First-principles data

Within r²SCAN+rVV10, BiLa3 (space group Pm-3m, no. 221) is found to have an electrons per atom (filled shells, Bi 6p) of 3.5 and a band centre from the Fermi level (filled shells, Bi 6p) of -2.74 eV.
Within r²SCAN+rVV10, SnH2F2 (space group P21, no. 4) is found to have an electrons per atom (filled shells, F 2p) of 5.6 and a band centre from the valence band top (filled shells, F 2p) of -4.04 eV.